Simulation summary

DFT-r2SCAN run on Al2VO4(PO4) in P1 finished: volume of the conventional unit cell = 174.7 Å³, number of atoms in the cell = 12
PET-MAD-S 1.6 (machine-learned potential) run on orthorhombic CsPtH2 in Cmcm finished: volume of the conventional unit cell = 362.4 Å³, number of atoms in the cell = 16
MACE-MPA-0 (machine-learned potential) run on orthorhombic Ge2SnSiO8 in Pmmm finished: volume of the conventional unit cell = 120.2 Å³, number of atoms in the cell = 12
DFT-r2SCAN run on rhombohedral Cs3K3P2 in R-3m finished: volume of the conventional unit cell (hexagonal axes) = 1182 Å³, number of formula units Z = 3
PET-MAD-S 1.6 (machine-learned potential) run on tetragonal SnZnSeTe in P4/mmm finished: volume of the conventional unit cell = 101.8 Å³, number of atoms in the cell = 4, volume per atom = 25.46 Å³
DFT-HSE06 run on Sr2Ag in Pnnm finished: volume of the conventional unit cell = 270.0 Å³, number of atoms in the cell = 6
DFT-r2SCAN run on orthorhombic In3SbSe2 in Immm finished: volume of the conventional unit cell = 314.4 Å³, number of formula units Z = 2
DFT-r2SCAN run on rhombohedral Ag2NbSbO6 in R-3 finished: volume of the conventional unit cell (hexagonal axes, 30 atoms) = 359.7 Å³
DFT-r2SCAN run on hexagonal Hf24In7Ga8B24 in P-62m finished: volume of the conventional unit cell = 918.5 Å³, number of atoms in the cell = 63, volume per atom = 14.58 Å³
DFT-r2SCAN run on FeGaGe in Fmmm finished: volume of the conventional unit cell = 350.4 Å³, number of formula units Z = 8
r2SCAN+rVV10 run on orthorhombic BaCa2MgTe4 in Cmcm finished: volume of the conventional unit cell (32 atoms) = 1096 Å³, volume per atom = 34.25 Å³
DFT-PBEsol run on hexagonal Zr3RuPd2Al3 in P-62m finished: volume of the conventional unit cell (9 atoms) = 155.5 Å³
PBE+U run on trigonal Co4Ta2O9 in P-3c1 finished: volume of the conventional unit cell = 335.4 Å³, number of formula units Z = 2, volume per atom = 11.18 Å³
DFT-r2SCAN run on CsTaO3 in Pmma finished: volume of the conventional unit cell = 194.9 Å³, number of atoms in the cell = 10
OFR2 run on orthorhombic Li3CoO4 in Cmmm (remark: not the ground state) finished: volume of the conventional unit cell (16 atoms) = 126.3 Å³, volume per atom = 7.893 Å³
r2SCAN+D3(BJ) run on cubic magnesium fluorotitanate in Fm-3m finished: volume of the conventional unit cell = 451.3 Å³, number of formula units Z = 4
DFT-r2SCAN run on cubic HfPtNiZn in F-43m finished: volume of the conventional unit cell (Z = 4) = 240.9 Å³, volume per atom = 15.05 Å³
DFT (LDA) run on CdHgZn4S6 in P3m1 finished: volume of the conventional unit cell = 245.6 Å³, number of atoms in the cell = 12
SevenNet-l3i5 (machine-learned potential) run on monoclinic Li3MgIr4Zn4 in Cm finished: volume of the conventional unit cell = 337.6 Å³, number of atoms in the cell = 24
GFN1-xTB (tight binding) run on In8P6AsSb in Cm finished: volume of the conventional unit cell = 881.6 Å³, number of formula units Z = 2
MACE-MPA-0+D3(BJ) (machine-learned potential) run on InB2AlN4 in I-4 finished: volume of the conventional unit cell = 139.1 Å³, number of atoms in the cell = 16
r2SCAN+rVV10 run on monoclinic Ta2O3(TeO3)2 in P21/c finished: volume of the conventional unit cell = 755.6 Å³, number of atoms in the cell = 52
r2SCAN+rVV10 run on tetragonal LiCd2InTe4 in I-42m finished: volume of the conventional unit cell = 537.4 Å³, number of atoms in the cell = 16
DFT-r2SCAN run on MgGe2 in R-3m finished: volume of the conventional unit cell (hexagonal axes) = 185.8 Å³, number of atoms in the cell = 9, volume per atom = 20.64 Å³
DFT-PBEsol run on tetragonal Zr2GeSiO8 in I-4 finished: volume of the conventional unit cell = 242.5 Å³, number of atoms in the cell = 24
MACE-MPA-0 (machine-learned potential) run on GaN in P42/mnm finished: volume of the conventional unit cell (8 atoms) = 97.15 Å³
HSE12s run on Au3AsTe4 in I-42m finished: volume of the conventional unit cell (16 atoms) = 487.3 Å³
SevenNet-0 (machine-learned potential) run on monoclinic SiGeN2O in P21 finished: volume of the conventional unit cell (10 atoms) = 132.1 Å³, volume per atom = 13.21 Å³
DFT-r2SCAN run on monoclinic gadolinium orthotantalate in P2/c finished: volume of the conventional unit cell = 151.6 Å³, number of atoms in the cell = 12
DFT-HSE06 run on orthorhombic SrAgAsO4 in Cmcm finished: volume of the conventional unit cell (Z = 4) = 429.8 Å³
PBE+D3(BJ) run on Ca3GeO in Imma finished: volume of the conventional unit cell = 419.3 Å³, number of atoms in the cell = 20
SevenNet-0 (machine-learned potential) run on 2H-zinc monosulfide finished: volume of the conventional unit cell (Z = 2) = 81.06 Å³